ordered Mg0.25Zn0.75SiN2 (space group #1) / PBE+D3(BJ) (remark: doubtful: it includes the strain energy of another functional's geometry) / energy of mixing ΔE_mix (reference states: MgSiN2 and ZnSiN2, both in space group Pna21): -1.183 meV per atom